Simulation summary

When Nb2WTiO8 (Pm) is calculated with SevenNet-l3i5 (machine-learned potential), the cell volume (Z = 1) is 143.7 Å³.
When TiSe2 (P63mc) is calculated with DFT (LDA), the unit cell volume is 121.2 Å³, the number of atoms in the cell is 6 and the volume per atom is 20.20 Å³.
When CsRbSnI6 (F-43m) is calculated with DFT-PBEsol, the unit cell volume is 1525 Å³, the number of formula units Z is 4 and the volume per atom is 42.37 Å³.
When CoPdNi2 (P4/mmm) is calculated with DFT-r2SCAN, the unit-cell volume is 47.70 Å³, the number of atoms in the cell is 4 and the volume per atom is 11.92 Å³.
We ran SevenNet-0 (machine-learned potential) on YCuPb (P63/mmc) and found that its volume of the conventional unit cell (6 atoms) is 136.8 Å³.
When ordered Cd0.625Zn0.375Te (Cm) is calculated with PET-MAD-S 1.6 (machine-learned potential), the volume of the conventional unit cell (32 atoms) is 1041 Å³.
When Ru2MnGe (Fm-3m) is calculated with PET-OMat (a learned potential that was trained on PBE), at its own relaxed structure and not DFT's, the unit-cell volume (16 atoms) is 216.2 Å³ and the volume per atom is 13.51 Å³.
We ran DFT (LDA) on CdHg3Te4 (P-43m) and found that its volume of the conventional unit cell is 264.5 Å³, its number of formula units Z is 1 and its volume per atom is 33.07 Å³.